Ni₆CuAl₅ in Immm, No. 71
functional: r2SCAN meta-GGA
λ at the reflectance dip: 450 nm
dip reflectance: 36 %

Fe₂ZnAl₃ in P4/mmm, No. 123
functional: r2SCAN meta-GGA
λ at the reflectance dip: 480 nm
dip reflectance: 45 %

Au₂SbF₈ in C2/m, No. 12
functional: r2SCAN+rVV10
λ at the reflectance dip: 570 nm
dip reflectance: 6 %

Tm in R3̄m, No. 166
functional: r2SCAN meta-GGA
λ at the reflectance dip: 530 nm
dip reflectance: 51 %

CoNbTe₅ in Cmcm, No. 63
functional: r2SCAN+rVV10
λ at the reflectance dip: 720 nm
dip reflectance: 42 %

V₈Cr₂Co in C2/m, No. 12
functional: r2SCAN meta-GGA
λ at the reflectance dip: 450 nm
dip reflectance: 55 %

Li₂BaAl₂Ge₂ in R3̄m, No. 166
functional: r2SCAN meta-GGA
λ at the reflectance dip: 460 nm
dip reflectance: 49 %

La₃YMg₄ in P4/mmm, No. 123
functional: r2SCAN meta-GGA
λ at the reflectance dip: 510 nm
dip reflectance: 52 %

CuMnS2 in I-42d
functional: r2SCAN meta-GGA
λ at the reflectance dip: 700 nm
dip reflectance: 2 %

TaRuIrGa in I4̄m2, No. 119
functional: r2SCAN meta-GGA
λ at the reflectance dip: 740 nm
dip reflectance: 46 %

Sc₂Rh₂In in Immm, No. 71
functional: r2SCAN meta-GGA
λ at the reflectance dip: 660 nm
dip reflectance: 43 %

La₃PSe₂ in P3̄m1, No. 164
functional: r2SCAN+rVV10
λ at the reflectance dip: 640 nm
dip reflectance: 10 %